Computed values

tetragonal Ga2ZnS4 (P-42m), Ga-site Si by hybrid DFT (HSE06) (remark: further charges may be stable) -> E(1+/0) - E_VBM 3.13 eV, E_CBM - E(1+/0) 0.04 eV
monoclinic ordered ZrSe1.5Te0.5 (Cm), nanosheet, layer number N = 1 by r2SCAN+D3(BJ) -> cleavage energy 0.34 J/m2
β-HgS, iron dissolved at low concentration by r2SCAN+rVV10 (remark: it replaces Hg) -> solution energy E_sol at solute saturation 0.53 eV, change in volume on solute incorporation -13.6 Å³ per solute atom, μ_solute 3.4 μB
cubic Sn2Sc6ON (Fm-3m) by DFT (r2SCAN) -> scandium 3d density of states at the Fermi energy per eV per scandium atom 1.04, tin 5s density of states at the Fermi energy per eV per tin atom 0.015, tin 5p density of states at the Fermi energy per eV per tin atom 0.17, oxygen 2p density of states at the Fermi energy per eV per oxygen atom 0.073, nitrogen 2p density of states at the Fermi energy per eV per nitrogen atom 0.088
monoclinic ZrO2, O-site Si, 4e site at (0.43, 0.17, 0.66), most favorable growth conditions for the defect by r2SCAN with HSE06 band edges (remark: further charges may be stable) -> formation energy in the +4 charge state with the Fermi level at the valence band maximum -9.82 eV, formation energy in the +3 charge state with the Fermi level at the valence band maximum -6.02 eV, formation energy in the +2 charge state with the Fermi level at the valence band maximum -3.14 eV, formation energy in the 0 charge state with the Fermi level at the valence band maximum 5.21 eV, formation energy in the -1 charge state with the Fermi level at the valence band maximum 9.92 eV, formation energy in the -2 charge state with the Fermi level at the valence band maximum 14.42 eV
hexagonal Rh2Mg3Sr (P6/mmm) by DFT (r2SCAN) -> average atomic basin volume of strontium from Bader analysis 20.1 Å^3, average atomic basin volume of magnesium from Bader analysis 8.3 Å^3, average atomic basin volume of rhodium from Bader analysis 40.1 Å^3
In2CrCl4 (I4/mmm) by r2SCAN+U+rVV10 -> formation energy per atom -1.08 eV per atom
ZnSe (F-43m), S migration by the vacancy mechanism, zinc-blende, on Se's site, paired with a vacancy of Se, charge 0 by DFT (r2SCAN) -> 3D migration energy barrier E_m 2.42 eV
monoclinic ordered SnSe0.75S0.25 (Pm) by r2SCAN+rVV10 (remark: without LO-TO splitting) -> highest optical phonon frequency at Γ 253 cm⁻¹
hexagonal TaYN2 (P6_3/mmc) by DFT (r2SCAN) -> EFG V_zz (N) -1.37 ×10²¹ V/m², asymmetry parameter of the electric field gradient at N 0.00, unsigned quadrupole coupling constant (QCC) of N 0.679 MHz, highest zero-field quadrupole resonance frequency of the N nuclei 0.509 MHz
CuZnCr4Se8 (F-43m), at 600 K by DFT (r2SCAN) -> size of cubic forces relative to harmonic forces in per cent for classical thermal motion 26, four-phonon percentage of the total scattering rate of heat-carrying phonons 11, percent of lattice heat conduction due to interband phonon tunneling 5
orthorhombic Al5MgSc2 (Amm2) by DFT (r2SCAN) -> free-carrier plasma frequency 4.46 eV, root-mean-square Fermi velocity 6.51 ×10⁵ m/s, ρλ 17.4 ×10⁻¹⁶ Ω m², lowest plasma frequency ω_p 4.19 eV, plasma frequency along the direction where it is highest 4.61 eV, resistivity × MFP along the best axis 14.8 ×10⁻¹⁶ Ω m²